When Cm₄SiS₃ (I4/mmm, No. 139) is calculated with HSE06, the calculated band gap Eg is 0.00 eV. We ran HSE06 on a Hf substitutional on La (Hf_La) in glassy La₁₈.₁₈Si₁₈.₁₈O₆₃.₆₄ (at.%) (average over sites) (remark: this method failed its lab check; a learned potential made the glass) and found that its effective electron–electron correlation energy U (charge state 0) is -0.53 eV. We ran HSE06 on K2NpSnO6 (Fm-3m) and found that its calculated minimum vertical gap between the valence and conduction bands is 3.41 eV. When Fe₃Pd₂Pt (Cmmm, No. 65) is calculated with r2SCAN, the Bader volume averaged over Fe sites is 10.7 Å^3, the Bader volume averaged over Pd sites is 15.9 Å^3 and the Bader volume averaged over Pt sites is 18.5 Å^3. We ran r2SCAN on Ba₉Mg₄N (I4/m, No. 87) and found that its shortest Ba–N distance is 2.68 angstrom and its shortest Ba–Mg distance is 3.79 angstrom. We ran r2SCAN+rVV10 on Rb₃LiPu₂S₆ (C2/m, No. 12) and found that its hole mass along the b-axis is 0.86 m0, its effective hole mass along a direction tilted 13° from the normal to the b–c plane is 4.9 m0 and its hole effective mass at 13° from the c axis is 7.7 m0. When Cu₁₂Al₃Si (P4/mmm, No. 123) is calculated with r2SCAN, the formation energy per atom is -0.16 eV per atom. We ran r2SCAN on BaSrCaZn (P4mm, No. 99) and found that its Vzz at the Ba nucleus is -11.0 ×10²¹ V/m², its Ba quadrupolar asymmetry parameter ηQ is 0.00, its Ba NQCC (absolute value) is 63.0 MHz and its highest-frequency Ba NQR line is 31.5 MHz. We ran r2SCAN on Pt₆Cu₅Ga (Immm, No. 71) and found that its number of 5d electrons per platinum atom in filled states is 9.1, its mean energy of the filled platinum 5d states measured from the Fermi level is -3.11 eV, its number of 3d electrons per copper atom in filled states is 9.7, its mean energy of the filled copper 3d states measured from the Fermi level is -2.34 eV, its number of 4s electrons per gallium atom in filled states is 1.2 and its mean energy of the filled gallium 4s states measured from the Fermi level is -7.58 eV. We ran r2SCAN on Fe₂SeS₃ (Pm, No. 6) and found that its bulk modulus K is 146 GPa. When the (001) surface plane of LaRhS₃ (Pnma, No. 62) (top layer S, then La, from the bulk band edges) is calculated with r2SCAN, the E_vac − E_VBM is 4.84 eV. When Y₆PdBr₁₀ (P-1, No. 2) is calculated with r2SCAN + spin-orbit coupling (remark: The undoped crystal's own electrons and holes change the coefficient by 10 μV/K or more up to 10¹⁹ per cm³ at 600 K and up to 10²⁰ at 900 K, and the second set's often at heavier doping and lower temperature too. Those values, of which some even have their sign reversed, hang on the gap, and on giving electrons and holes the same relaxation time. r2SCAN usually makes a gap too narrow. HSE06 gives these bands a gap of 0.72 eV), the electrical conductivity per relaxation time σ/τ of the undoped material in its most conductive direction at room temperature is 0.00048 ×10¹⁸ per Ω m s, the electrical conductivity per relaxation time σ/τ of the undoped material in its most conductive direction at 600 K is 0.12 ×10¹⁸ per Ω m s, the electrical conductivity per relaxation time σ/τ of the undoped material in its most conductive direction at 900 K is 0.89 ×10¹⁸ per Ω m s, the relaxation-time-normalized conductivity at room temperature (undoped, second-highest principal value) is 0.00039 ×10¹⁸ per Ω m s, the relaxation-time-normalized conductivity at 600 K (undoped, second-highest principal value) is 0.10 ×10¹⁸ per Ω m s and the relaxation-time-normalized conductivity at 900 K (undoped, second-highest principal value) is 0.81 ×10¹⁸ per Ω m s.